crystal & space group & functional & result \\
\hline
Mn$_{3}$O$_{6}$W & R$\bar{3}$, rhombohedral & r2SCAN+U & mean linear thermal expansion (100 K) 6.5 ppm/K; mean linear thermal expansion (200 K) 10.1 ppm/K; mean linear thermal expansion (300 K) 11.5 ppm/K; mean linear thermal expansion (400 K) 12.2 ppm/K; mean linear thermal expansion (500 K) 12.6 ppm/K; mean linear thermal expansion (700 K) 13.0 ppm/K \\
SrSi2B2O8 & Pnma & DFT-r2SCAN & mean linear thermal expansion (1000 K) 7.0 ppm/K; mean linear thermal expansion (1300 K) 7.2 ppm/K \\
3R-AgInO$_{2}$ & - & DFT-r2SCAN & mean linear thermal expansion (200 K) 4.9 ppm/K; mean linear thermal expansion (300 K) 6.3 ppm/K; mean linear thermal expansion (400 K) 7.0 ppm/K; mean linear thermal expansion (500 K) 7.4 ppm/K; mean linear thermal expansion (700 K) 7.8 ppm/K; mean linear thermal expansion (1000 K) 8.0 ppm/K \\
As$_{3}$BiGa$_{4}$ & P$\bar{4}$3m, cubic & r2SCAN+rVV10 & mean linear thermal expansion (100 K) 3.4 ppm/K; mean linear thermal expansion (200 K) 6.1 ppm/K; mean linear thermal expansion (300 K) 6.9 ppm/K; mean linear thermal expansion (400 K) 7.2 ppm/K; mean linear thermal expansion (500 K) 7.3 ppm/K; mean linear thermal expansion (700 K) 7.4 ppm/K \\